- Mg2Mo3O8 in C2/m: DFT (r2SCAN) cell volume (26 atoms) 283.7 Å³, volume per atom 10.91 Å³
- ZrPb2Se4 in Pbam, no. 55: r²SCAN+rVV10 cell volume (Z = 2) 392.1 Å³
- NiRu2W in P4/mmm, no. 123: DFT (PBEsol) cell volume 52.58 Å³, number of formula units Z 1
- DyClF2 in P21/m: optB86b-vdW cell volume 125.0 Å³, number of formula units Z 2, volume per atom 15.63 Å³